DFT results

formula; space group; system; method; remark; enthalpy of dissolution per solute atom at saturation [eV]; solute-induced volume change [Å³ per solute atom]
W3Fe3N; Fd-3m; dilute O solute on N's site; r²SCAN; -; 1.91; 0.0
DyFeC2; Amm2; Si at infinite dilution; r²SCAN; it replaces Fe; 2.07; -1.7
Ta2Si (ditantalum silicide); I4/mcm; dilute substitutional B impurity at the Si site (B_Si); r²SCAN; -; 0.62; -7.0
TiAl3 (titanium trialuminide); I4/mmm; Te at infinite dilution; r²SCAN; it replaces Al; 1.40; 7.2